Simulation summary

cubic NiFe (Pm-3m)
functional: DFT-r2SCAN
unit cell volume: 22.90 Å³
number of atoms in the cell: 2

orthorhombic BaAgPuTe3 (Cmcm)
functional: r2SCAN+rVV10
cell volume V: 788.4 Å³
number of formula units Z: 4
volume per atom: 32.85 Å³

antifluorite dimagnesium plumbide
functional: PET-OMat-S (machine-learned potential)
unit cell volume: 330.2 Å³
number of atoms in the cell: 12

rhombohedral ordered Hf0.25Zr0.75I2 (R3m)
functional: r2SCAN+D3(BJ)
unit cell volume (hexagonal axes, 36 atoms): 1105 Å³

spinel GeSi2N4
functional: DFT-PBEsol
conventional cell volume (56 atoms): 492.2 Å³
volume per atom: 8.790 Å³

triclinic GaNbO2 (P-1)
functional: DFT-r2SCAN
cell volume: 1048 Å³
number of atoms in the cell: 72

tetragonal Au8Al (I4/mmm)
functional: DFT-PBEsol
unit cell volume: 301.6 Å³
number of formula units Z: 2

monoclinic LiZn4P3 (Cm)
functional: DFT-r2SCAN
volume of the conventional unit cell (16 atoms): 273.9 Å³

AlB2-type titanium diboride
functional: MACE-MPA-0 (machine-learned potential)
unit-cell volume (Z = 1): 25.64 Å³

hexagonal NbSeCl (P6_3mc)
functional: optB86b-vdW
volume of the conventional unit cell: 125.1 Å³
number of formula units Z: 2
volume per atom: 20.85 Å³

orthorhombic Rb(H2SeO3)(HSeO3) (P2_12_12_1)
functional: DFT (LDA)
cell volume V (48 atoms): 594.2 Å³

tetragonal Mg5Cu4Zn (P4/mmm)
functional: DFT-PBEsol
conventional cell volume: 154.8 Å³
number of formula units Z: 1
volume per atom: 15.48 Å³